First-principles data

CaZn7O8 in No. 156; vdW-DF-cx (remark: doubtful: it includes the strain energy of another functional's geometry); enthalpy of formation -1.79 eV/atom